formula; symmetry; system; functional; median phonon MFP for thermal transport [nm]; thermal-conductivity-weighted median phonon group velocity [km s⁻¹]; thermal-conductivity-weighted median phonon lifetime [ps]
Y2Ge2O7 (yttrium pyrogermanate); P43212, No. 96; at 300 K; r²SCAN; 42; 2.9; 11
alpha-NaFeO2-type SrHfN2; R-3m, No. 166; at 300 K; r²SCAN; 9.9; 2.8; 4.2
Sr4SbPO; I4mm, No. 107; at 300 K; r2SCAN+rVV10; 25; 2.5; 7.5
La2AgGaS5; Cmc21; at 300 K; r²SCAN; 9.0; 2.0; 5.3
Ba2Mg3H10; C2/m, No. 12; at 300 K; r²SCAN; 65; 2.8; 24
Fe3(BO3)2; Pnnm, No. 58; at 300 K; r2SCAN+U; 18; 3.4; 5.0
Sr2ZnAs2; Cmc21, No. 36; at 300 K; r2SCAN+rVV10; 19; 2.2; 7.6
Sr3Ga2P4; C2/c, No. 15; at 600 K; r²SCAN; 17; 2.7; 6.5
Mg2PdO4; Cmmm, No. 65; at 300 K; r²SCAN; 37; 4.0; 8.1
Ti2Ge3Si; Pmma, No. 51; at 300 K; r²SCAN; 43; 3.2; 12
Sr2ZnAsP; Cmc21; at 600 K; r2SCAN+rVV10; 11; 2.4; 3.6
LuY7O12; I212121, No. 24; at 300 K; r²SCAN; 140; 3.3; 34